Computed values

EuTiF$_{6}$ [Fm$\bar{3}$m] | DFT-r2SCAN | VB1–VB2 splitting in the spin channel of the VBM: 0.00 eV
Y$_{4}$MnOS$_{6}$ [P6$_{3}$mc] | DFT-r2SCAN | VB1–VB2 splitting in the spin channel of the VBM: 0.00 eV
CuSiF$_{6}$·4H$_{2}$O [P2$_{1}$/c] | r2SCAN+rVV10 | VB1–VB2 splitting in the spin channel of the VBM: 0.00 eV | ΔE to VB top of opposite spin: 0.66 eV
FeTiTaO6 [P42nm] | r2SCAN+U | VB1–VB2 splitting in the spin channel of the VBM: 0.18 eV
AgFe$_{2}$Mo$_{3}$O$_{12}$ [P$\bar{1}$] | r2SCAN+U | VB1–VB2 splitting in the spin channel of the VBM: 0.08 eV
K$_{2}$BaUF$_{8}$ [I$\bar{4}$m2] | r2SCAN+U | VB1–VB2 splitting in the spin channel of the VBM: 0.04 eV
Sr2CuO2ICl [I4mm] | r2SCAN+rVV10 | VB1–VB2 splitting in the spin channel of the VBM: 0.61 eV
La4PN2Te2 [C2/m] | r2SCAN+rVV10 | VB1–VB2 splitting in the spin channel of the VBM: 0.00 eV
C$_{24}$H$_{32}$FeN$_{8}$O$_{4}$ [P$\bar{1}$] | r2SCAN+rVV10 | VB1–VB2 splitting in the spin channel of the VBM: 0.50 eV
TlSrLaCuO$_{5}$ [P4mm] | DFT-r2SCAN | VB1–VB2 splitting in the spin channel of the VBM: 0.83 eV
AgCrZrS$_{4}$ [Cm] | DFT-r2SCAN | VB1–VB2 splitting in the spin channel of the VBM: 0.06 eV
GaCrCl$_{2}$F [P4/mmm] | r2SCAN+U | VB1–VB2 splitting in the spin channel of the VBM: 0.89 eV